Computed values

Ga2AuHf2 (space group P4/mbm) by DFT-r2SCAN -> volume-normalized absorption cross section of a small nanosphere in water (400–700 nm) 11 μm²/μm³, volume-normalized absorption cross section of a small nanosphere in water (700–1350 nm) 4.7 μm²/μm³
CdMg5O6 (space group P-3m1), temperature: 900, bands: hse06, carriers: electrons, doping: 19 by phonons at Γ and the response to a field (r2SCAN) -> AMSET input static dielectric constant ε0 11.5, effective polar optical phonon energy ħω_po 79 meV
AlAg3Sr4 (space group Pmm2) by DFT-r2SCAN -> CIELAB lightness L* 83, CIE a* -4, CIELAB yellow-blue coordinate b* 8, CIELAB chroma C* 9
Cu3Te2O6Br2 (space group C2/m) by r2SCAN+U+rVV10 -> largest sphere-integrated spin magnetic moment 0.68 μB
a-Fe90Ta10 by DFT-r2SCAN (remark: a learned potential made the glass; this method failed its lab check) -> phonon contribution to the thermal conductivity at 300 K 0.78 W/mK
SnNa3Si3O9F (space group C2/m), temperature: 600 K by DFT-r2SCAN -> lattice component of thermal conductivity (κl) 1.7 W/mK, isotopically pure lattice thermal conductivity 1.7 W/mK, lattice thermal conductivity at a grain size of 100 nm 1.6 W/mK, thermal diffusivity of the lattice 0.62 mm²/s, CV/V 2.79 MJ/(m³ K), heat-capacity-weighted anharmonic phonon linewidth as a percentage of frequency 6.5
Al2CuAgS4 (space group I-42m) by DFT-HSE06 -> computed minimum vertical gap between the valence and conduction bands 2.58 eV, computed band gap with SOC 2.56 eV
Al3MgLa (space group I-4m2) by DFT-r2SCAN -> density of states at the Fermi level 0.38 per eV per atom
AgBSe2 (space group Cc) by DFT-r2SCAN -> conduction-band effective mass 0.64 m₀
monoclinic HfO2 (space group P21/c), C on O's site next to interstitial Cu by DFT-r2SCAN (remark: C_O–Cu_i(+5) may not be converged; a level of C_O–Cu_i may be missing) -> binding energy of the complex for C_O•••• + Cu_i• → (C_O-Cu_i)••••• (positive means attraction) 0.09 eV
BaAs2O6 (space group P6_3/mcm) by DFT-r2SCAN -> pressure derivative of the band gap 62.7 meV/GPa, computed dE_g/d ln V -7.15 eV, computed derivative of the smallest direct gap with respect to ln V -8.31 eV, bulk modulus (K) 114 GPa
Sr3Fe2OsO9 (space group P-3m1), 189Os Mössbauer spectrum by DFT-r2SCAN -> isomer shift δ at the Os site referred to the iridium-189 source -1.00 mm/s
SrAu2O4 (space group I41/a), O vacancy by r2SCAN with HSE06 band edges -> transition level ε(−1/0) measured from the VBM 2.47 eV, transition level ε(−1/0) measured down from the CBM 0.79 eV, transition level ε(−2/−1) measured from the VBM 3.12 eV, transition level ε(−2/−1) measured down from the CBM 0.13 eV
Pt2MnCa2 (space group Immm) by DFT-r2SCAN -> largest sphere-integrated spin magnetic moment 4.08 μB
Ba3P2Se4O4 (space group P-1) by DFT-r2SCAN -> √⟨u²⟩ per Cartesian component for Ba at 0 K 0.043 Å, √⟨u²⟩ per Cartesian component for P at 0 K 0.046 Å, √⟨u²⟩ per Cartesian component for O at 0 K 0.064 Å, √⟨u²⟩ per Cartesian component for Se at 0 K 0.051 Å
Sc3SbO7 (space group C222_1) by DFT-r2SCAN -> maximum electronic contribution to the Pockels coefficient 0.01 pm/V
CuAlBr3Cl (space group P1) by r2SCAN+rVV10 -> formation energy from the elements -1.08 eV atom⁻¹
PtPdIrRu (space group P4mm) by DFT-r2SCAN -> worst-axis ρ0λ 11.1 ×10⁻¹⁶ Ω m²
Na2SiH6 (space group P-3m1), (10-11) surface by DFT-r2SCAN -> surface energy γ 0.25 J m-2
Ga5Ca3Sr2Si5 (space group P-6m2) by DFT-r2SCAN -> Fermi-level DOS projected onto Sr 4d orbitals (per eV per Sr atom) 0.71, Fermi-level DOS projected onto Ca 3d orbitals (per eV per Ca atom) 0.50, Fermi-level DOS projected onto Ga 4s orbitals (per eV per Ga atom) 0.033, Fermi-level DOS projected onto Ga 4p orbitals (per eV per Ga atom) 0.29, Fermi-level DOS projected onto Si 3p orbitals (per eV per Si atom) 0.18
Pt2Ni5Co5 (space group C2/m) by DFT-r2SCAN -> computed bandgap 0.00 eV
Sc8IrPd2 (space group C2/m) by DFT-r2SCAN -> formation energy from the elements -0.60 eV atom⁻¹
BaTlPSe4 (space group P2_1/m) by r2SCAN+rVV10 -> average partial charge on thallium by Bader partitioning 0.61 e, average partial charge on barium by Bader partitioning 1.46 e, average partial charge on phosphorus by Bader partitioning 0.51 e, average partial charge on selenium by Bader partitioning -0.65 e
C13H9AgN4O3 (space group Cc) by DFT-HSE06 -> computed minimum vertical gap between the valence and conduction bands 2.73 eV, computed band gap with SOC 2.66 eV